Computed values

Calculations on Ni2SnTe3 in Pc with r²SCAN+rVV10 yield a magnetic moment per formula unit of 0.00 μB.
With PBE, we obtain for tetragonal Nd2VCrO6 in P4/mmm, tetragonal (remark: another spin order may be lower) a total spin moment of 10.13 μB/formula unit.
Calculations on YAsBr6 in R3 with HSE06+D3 yield a net magnetic moment of 0.00 μB/formula unit.
With PBE+U, we obtain for orthorhombic CuGeVO4 in Cmcm, orthorhombic a net magnetisation per formula unit of 0.00 μB.
Calculations on rhombohedral RbSr3Cu4Cl12 in R32, rhombohedral with r²SCAN+U+rVV10 yield a magnetic moment of 1.0 μB per formula unit.
With r²SCAN+rVV10, we obtain for CsCl-type RbH a magnetic moment of 0.00 μB/formula unit.
Calculations on monoclinic NaYMgWO6 in Pc, monoclinic with r2SCAN yield a total spin moment of 0.00 μB per formula unit.
With r²SCAN+rVV10, we obtain for Mg3SnP2Se2 in Pmmm a net moment of 0.00 μB/formula unit.
Calculations on hexagonal RbMgCl3 in P63/mmc, hexagonal with r²SCAN+rVV10 yield a total magnetic moment per formula unit of 0.00 μB.
With r2SCAN, we obtain for monoclinic Cr2HfTiN4 in P2/m, monoclinic (remark: doubtful; another spin order may be lower) a total spin moment per formula unit of 4.10 μB.
With vdW-DF2, we obtain for BaLaV2O5 in P4/mmm (remark: another spin order may be lower) a net magnetisation per formula unit of 3.91 μB.
Calculations on Na2ScMnF7 in Ima2 with PBE+U yield a total spin moment per formula unit of 0.00 μB.
With HSE06, we obtain for Na4Li2Lu4O9 in P21/m a magnetic moment of 0.00 μB per formula unit.
With r²SCAN+rVV10, we obtain for orthorhombic CsNb2S4 in Pnnm, orthorhombic a total magnetic moment of 0.00 μB per formula unit.
Calculations on orthorhombic Ti2FeIr2PdZnGa in I212121, orthorhombic with PBEsol yield a total spin moment per formula unit of 0.30 μB.
With PBEsol, we obtain for VCr2C2 in Cmcm a net moment of 0.00 μB/formula unit.
Calculations on Cs4Cu3NiAs4 in P1 with r2SCAN (remark: another spin order may be lower) yield a total spin moment of 1.53 μB per formula unit.
Calculations on rhombohedral Y4FeAs4O in R-3m, rhombohedral with r²SCAN+rVV10 yield a net magnetisation per formula unit of 0.00 μB.
Calculations on hexagonal LiCo6Ge6 in P6/mmm, hexagonal with r2SCAN yield a total magnetic moment of 1.25 μB per formula unit.
With r2SCAN, we obtain for cubic Ba2FeNbO6 in Fm-3m, cubic a magnetic moment per formula unit of 0.00 μB.
Calculations on cubic BaVO3 in Pm-3m, cubic with PW91 yield a total magnetic moment per formula unit of 0.37 μB.
With r2SCAN, we obtain for RbLi3BeO3 in P21 a total magnetic moment of 0.00 μB/formula unit.
With r2SCAN, we obtain for rhombohedral MnFe3Co3 in R3m, rhombohedral (remark: another spin order may be lower) a magnetic moment of 17.28 μB/formula unit.
With r2SCAN, we obtain for FeMoAs2 in Pmn21 (remark: another spin order may be lower) a total magnetic moment per formula unit of 2.25 μB.